Simulation summary

Ag2HfSe3 (No. 12), at 2 gigapascals | r²SCAN | calculated band gap E_g: 0.9 eV
V2O5 (No. 12), neutral oxygen vacancy (Vac_O), 4i, frac. coords. 0.15 0 0.48, μ_O at the O-rich limit | r2SCAN+rVV10 | formation energy E_f: 2.1 eV
NbNiIr2 (No. 123) | r²SCAN | mean Bader charge on niobium atoms: 1.59 e | mean Bader charge on nickel atoms: 0.02 e | mean Bader charge on iridium atoms: -0.80 e
Ba2IrAuZn6 (Fm-3m) | r²SCAN | volume: 24 A^3/atom
Y3IrO6 (No. 148), oxygen vacancy (V_O), frac. coords [0.04, 0.21, 0.4], Wyckoff symbol 18f | r2SCAN with HSE06 band edges (remark: further charges may be stable) | E(+1/0) - E_VBM: 0.90 eV | donor ionization energy (+1/0): 2.95 eV
(1 0 2)-oriented chalcopyrite CuAlSe2 surface (No. 122), CuAlSe2 termination above CuAlSe2, from the bulk band edges | HSE | surface electron affinity χ: 3.7 eV
gamma-Ge3N4 (Fd-3m), C on N's site | r2SCAN with HSE06 band edges | FWHM at room temperature of the luminescence from electron capture by a centre of charge 0: 0.51 eV
(01-12)-oriented delafossite CuCrO2 surface, O termination above CuCr | r2SCAN+U | surface energy σ: 1.1 J/m2